First-principles data

Formula & Space group & Theory & Result \\
\hline
orthorhombic AlNb$_2$O$_{12}$Pb$_4$Sc & Amm2 & PBE & cell volume V 535.3 Å³; number of atoms in the cell 40 \\
Cs2Li2TiTe4 & Ibam & PBE & cell volume V 1336 Å³; number of formula units Z 4 \\
rhombohedral Al$_3$As$_5$Ga$_2$ & R3m & PBE & cell volume V (hexagonal axes) 714.3 Å³; number of formula units Z 3 \\
monoclinic Zn$_2$CoSe$_3$·8H$_2$O & P2$_1$ & r2SCAN+rVV10 & cell volume V 647.4 Å³; number of atoms in the cell 60 \\